La3Ni3Zn (Cmcm, no. 63), single silicon impurity atom
functional: r2SCAN
remark: it replaces Zn
E_sol at the solubility limit: 0.22 eV
ΔV on adding the solute: -2.4 Å³ per solute atom